MgSnZn2O4 [Pmm2]; HSE06+D3(BJ); calculated largest spacing between adjacent energy levels near the Fermi level 2.090 eV; calculated energy gap between occupied and unoccupied states 2.090 eV